LaCd2 in P6/mmm / r²SCAN / volume of the unit cell 80.40 Å³ / number of atoms in the cell 3
Au3Mg4Sn in R-3m, #166 / SevenNet-l3i5 (machine-learned potential) / unit cell volume (hexagonal axes, Z = 3) 464.8 Å³